Be3Se2S (Imm2) | r2SCAN+rVV10 | unit cell volume (12 atoms) 193.3 Å³
FeRhAu (P4/nmm) | MACE-MPA-0 (machine-learned potential) | unit cell volume 89.88 Å³ | number of atoms in the cell 6 | volume per atom 14.98 Å³